formula & space group & method & energy above hull [meV/atom] & cohesive energy [eV/atom] & states at Fermi level [per eV per atom] & unenhanced Sommerfeld coefficient [mJ/(mol K²)] & density [g/cm³] & formation energy with spin-orbit coupling [eV/atom] \\
\hline
SrPd₄CuSb₂ & R3̄m & r2SCAN & 98 & 3.92 & 0.54 & 10.16 & 8.62 & -0.513 \\
Ni₃Pt₁₂Zn & P4/mmm & r2SCAN & 15 & 5.38 & 1.18 & 44.6 & 18.61 & -0.144 \\